Computed values

| crystal | space group | measured | functional | remark | result |
|---|---|---|---|---|---|
| tetragonal CeLi2NdO2Te2 | P4mm | - | DFT (r2SCAN) | 4f levels left out | E_hull 12 meV atom⁻¹; D_calc 5.78 g cm⁻³; net magnetic moment excluding Nd 4f moments 0.00 μB per formula unit; formation energy with SOC -2.422 eV per atom |
| orthorhombic BaBr6CaCs2 | Pmmn | - | r2SCAN+rVV10 | - | E_hull 66 meV atom⁻¹; E_coh 3.73 eV per atom; D_calc 3.65 g cm⁻³ |
| triclinic C15H17N5O2 | P-1 | - | r2SCAN+rVV10 | - | E_hull 220 meV atom⁻¹; E_coh 4.86 eV per atom; D_calc 1.41 g cm⁻³ |
| C20H18CoN6O10 | P-1 | - | r2SCAN+rVV10 | - | E_hull 166 meV atom⁻¹; E_coh 5.14 eV per atom; D_calc 1.82 g cm⁻³ |
| C6H11NO3S | C2 | - | r2SCAN+rVV10 | - | E_hull 159 meV atom⁻¹; E_coh 4.41 eV per atom; D_calc 1.45 g cm⁻³ |
| C12H14O3 | P-1 | - | r2SCAN+rVV10 | - | E_hull 288 meV atom⁻¹; E_coh 4.74 eV per atom; D_calc 1.36 g cm⁻³ |
| tetragonal dysprosium arsenate (DyAsO4) | I41/amd | - | DFT (r2SCAN) | 4f levels left out | E_hull 0.0 meV atom⁻¹; D_calc 6.39 g cm⁻³ |
| tetragonal Cu2La3LuO8 | P4mm | - | r2SCAN+U | - | E_hull 37 meV atom⁻¹; D_calc 7.33 g cm⁻³ |
| orthorhombic La3MoO7 | Pmn21 | - | r2SCAN+U | - | E_hull 6 meV atom⁻¹; D_calc 6.32 g cm⁻³ |
| monoclinic AuBa4Mg | P21/m | - | DFT (r2SCAN) | - | E_hull 58 meV atom⁻¹; E_coh 2.47 eV per atom; D_calc 4.62 g cm⁻³; formation energy with SOC -0.258 eV per atom |
| orthorhombic rubidium tetrathiophosphate (Rb3PS4) | Pnma | - | r2SCAN+rVV10 | - | E_hull 0.0 meV atom⁻¹; E_coh 3.50 eV per atom; D_calc 2.97 g cm⁻³ |
| Li2Rh2US6 | C2/m | - | DFT (r2SCAN) | - | E_hull 15 meV atom⁻¹; E_coh 4.58 eV per atom; D_calc 5.32 g cm⁻³; formation energy with SOC -1.198 eV per atom |
| orthorhombic Ca2O4Ti | Fddd | - | DFT (r2SCAN) | - | E_hull 47 meV atom⁻¹; E_coh 6.23 eV per atom; D_calc 3.18 g cm⁻³ |
| orthorhombic Ca3S7Sn2 | Pbam | - | DFT (r2SCAN) | - | E_hull 78 meV atom⁻¹; E_coh 4.19 eV per atom; D_calc 3.55 g cm⁻³; formation energy with SOC -1.396 eV per atom |
| monoclinic BrCl4KV | C2/m | - | r2SCAN+U+rVV10 | - | E_hull 85 meV atom⁻¹; D_calc 2.65 g cm⁻³ |
| C24H28N2O6 | P-1 | - | r2SCAN+rVV10 | - | E_hull 159 meV atom⁻¹; E_coh 4.88 eV per atom; D_calc 1.41 g cm⁻³ |
| monoclinic Cs2H4KNa | P2/m | - | DFT (r2SCAN) | - | E_hull 66 meV atom⁻¹; E_coh 1.79 eV per atom; D_calc 2.79 g cm⁻³ |
| monoclinic OsSbSe | P21/c | density 10.89 g/cm³ (arsenopyrite type, 298 K, X-ray density) | DFT (r2SCAN) | - | E_hull 0.0 meV atom⁻¹; E_coh 4.64 eV per atom; D_calc 10.74 g cm⁻³; formation energy with SOC -0.226 eV per atom |
| monoclinic Br5FeRbSr | C2/c | - | r2SCAN+U+rVV10 | - | E_hull 79 meV atom⁻¹; D_calc 3.56 g cm⁻³ |
| orthorhombic ClGaS | Pmn21 | - | r2SCAN+rVV10 | - | E_hull 0.0 meV atom⁻¹; E_coh 3.57 eV per atom; D_calc 3.24 g cm⁻³ |
| triclinic AgGaCr2O8·2H2O | P-1 | - | DFT (r2SCAN) | - | E_hull 0.0 meV atom⁻¹; E_coh 4.26 eV per atom; D_calc 3.93 g cm⁻³ |
| LaCeH4 | P4/mmm | - | DFT (r2SCAN) | - | E_hull 0.0 meV atom⁻¹; E_coh 3.58 eV per atom; D_calc 5.33 g cm⁻³ |
| orthorhombic Cs2P2Pt | Cmcm | - | r2SCAN+rVV10 | - | E_hull 0.0 meV atom⁻¹; E_coh 3.64 eV per atom; D_calc 5.57 g cm⁻³; formation energy with SOC -0.669 eV per atom |
| Ca2Pt3O8 | R-3m | - | DFT (r2SCAN) | - | E_hull 0.0 meV atom⁻¹; E_coh 4.92 eV per atom; D_calc 7.67 g cm⁻³; formation energy with SOC -1.564 eV per atom |